Simulation summary

Calculations on Mg₂ZrZn₆ (P6/mmm, No. 191) with r2SCAN yield a field gradient Vzz (Mg) of -0.60 ×10²¹ V/m², a field gradient's asymmetry (Mg) of 0.00, a quadrupole coupling size (Mg) of 2.86 MHz, a highest NQR line (Mg) of 0.859 MHz, a field gradient Vzz (Zr) of -2.04 ×10²¹ V/m² and a field gradient's asymmetry (Zr) of 0.00.

Calculations on CrMn₃Ni₁₂ (P4/mmm, No. 123) with r2SCAN yield a field gradient Vzz (Cr) of 1.75 ×10²¹ V/m², a field gradient's asymmetry (Cr) of 0.00, a quadrupole coupling size (Cr) of 6.34 MHz and a highest NQR line (Cr) of 3.17 MHz.